First-principles data

| Crystal | Symmetry | Case | Theory | Remark | Result | experimental value |
|---|---|---|---|---|---|---|
| Ti2Sn3S7Se3 | P3m1, No. 156 | - | rVV10 | - | softest optical mode frequency at q = 0 (negative if unstable) 15.08 1/cm | - |
| YRhCoP2 | I-4m2 | on the lattice of CaRhCoP2 | HSE06 hybrid DFT | - | softest optical mode frequency at q = 0 (negative if unstable) 114.8 1/cm | - |
| Kr | P63/mmc | - | SevenNet-0+D3(BJ) (machine-learned potential) | - | softest optical mode frequency at q = 0 (negative if unstable) 28.99 1/cm | - |
| WNi4 | R-3m, No. 166 | on the lattice of WPd4 | PET-OMat-S (machine-learned potential) | - | softest optical mode frequency at q = 0 (negative if unstable) -28.88 1/cm | - |
| LaSF | R-3m, No. 166 | - | DFT (PBEsol) | - | softest optical mode frequency at q = 0 (negative if unstable) 34.61 1/cm; orientationally averaged electronic relative permittivity εr,∞ 4.839; orientationally averaged refractive index in the long-wavelength limit 2.200; extraordinary minus ordinary refractive index 0.038 | LaSF (P4/nmm): refractive index 2.06 (at 589 nm, middle principal value) |
| brownmillerite Sr2In2O5 | Ima2 | +1.2% biaxial strain in the (100) plane | DFT (PBEsol) | - | softest optical mode frequency at q = 0 (negative if unstable) 73.89 1/cm | - |
| SrLaO4 | Cm, No. 8 | - | DFT (PBEsol) | - | softest optical mode frequency at q = 0 (negative if unstable) 99.89 1/cm | - |
| ordered GeS0.4Se0.4Te0.2 | R3m, No. 160 | - | PET-MAD-S 1.6 (machine-learned potential) | - | softest optical mode frequency at q = 0 (negative if unstable) 39.11 1/cm | - |
| Fe5In | P-3m1 | - | DFT (PBEsol) | - | softest optical mode frequency at q = 0 (negative if unstable) 146.3 1/cm | - |
| NiAs-type ScTe | - | +3% uniaxial strain along [11-20], other dimensions held | DFT (PBEsol) | - | softest optical mode frequency at q = 0 (negative if unstable) 114.8 1/cm | - |
| ordered SrMnSn0.75Ge0.25 | I4mm, No. 107 | - | r2SCAN meta-GGA | not the ground state | softest optical mode frequency at q = 0 (negative if unstable) 50.09 1/cm | - |
| Ti2W | I4/mmm | -1.5% biaxial strain in the (001) plane | HISS | - | softest optical mode frequency at q = 0 (negative if unstable) 177.2 1/cm | - |